Simulation summary

Pd3Cd3Sb2 in Pm / PBEsol / volume of the conventional unit cell (8 atoms): 153.7 Å³
Zr6P5 in C2/m / r²SCAN / volume of the conventional unit cell (22 atoms): 433.6 Å³ / volume per atom: 19.71 Å³
Ge20Si3 in Pm-3n / HSE06 / volume of the conventional unit cell: 1168 Å³ / number of formula units Z: 2
ZrOsIrAl in F-43m / PET-OMAD-S+D3(BJ) (machine-learned potential) / volume of the conventional unit cell: 239.8 Å³ / number of formula units Z: 4
MnNi6CuH in F-43m / r²SCAN / volume of the conventional unit cell (Z = 4): 358.6 Å³ / volume per atom: 9.960 Å³
MgZnCd2STe3 in Pm / PET-MAD-S 1.6+D3(BJ) (machine-learned potential) / volume of the conventional unit cell: 238.1 Å³ / number of formula units Z: 1 / volume per atom: 29.77 Å³
thallium metavanadate in Cm / r²SCAN / volume of the conventional unit cell: 648.4 Å³ / number of atoms in the cell: 40
Ti3Mn2 in P4/mmm / r²SCAN / volume of the conventional unit cell (10 atoms): 144.1 Å³
Zr2TiSiO8 in Pm / SevenNet-0 (machine-learned potential) / volume of the conventional unit cell (Z = 1): 149.3 Å³
La3AsO6 in R-3 / SevenNet-l3i5 (machine-learned potential) / volume of the conventional unit cell (hexagonal axes, Z = 6): 1018 Å³
Y3RuO6 in R-3 / r²SCAN / volume of the conventional unit cell (hexagonal axes, Z = 6): 781.2 Å³
ZnAsP in I212121 / PET-OMat-S (machine-learned potential) / volume of the conventional unit cell: 246.7 Å³ / number of formula units Z: 4
V6Ru5Rh in C2/m / r²SCAN / volume of the conventional unit cell: 323.3 Å³ / number of atoms in the cell: 24 / volume per atom: 13.47 Å³
fcc copper / LDA / volume of the conventional unit cell: 43.85 Å³ / number of atoms in the cell: 4
SiS2-type beryllium bromide / PBEsol / volume of the conventional unit cell (12 atoms): 350.2 Å³
SrBiO2Cl in P21/m / r2SCAN+rVV10 / volume of the conventional unit cell (Z = 4): 430.0 Å³
Mg3AlN3 in P63/mmc / PET-OMat-S (machine-learned potential) / volume of the conventional unit cell: 197.1 Å³ / number of atoms in the cell: 14
Sr3AgAl3Ge2 in P-62m / r²SCAN / volume of the conventional unit cell (Z = 1): 213.9 Å³
NaMo6Se2S6 in R-3 / r²SCAN / volume of the conventional unit cell (hexagonal axes): 875.7 Å³ / number of formula units Z: 3
MgCd5Se6 in C222 / r²SCAN / volume of the conventional unit cell (Z = 2): 682.3 Å³
YCuTe2 in P2/m / r2SCAN+D3(BJ) / volume of the conventional unit cell (8 atoms): 219.1 Å³ / volume per atom: 27.39 Å³
AlN in F-43m / r²SCAN / volume of the conventional unit cell (Z = 4): 83.44 Å³ / volume per atom: 10.43 Å³
SnGeSeTe in Pmc21 / rev-vdW-DF2 / volume of the conventional unit cell: 222.1 Å³ / number of atoms in the cell: 8 / volume per atom: 27.76 Å³
K2TaNbO6 in Imm2 / WC / volume of the conventional unit cell: 254.7 Å³ / number of formula units Z: 2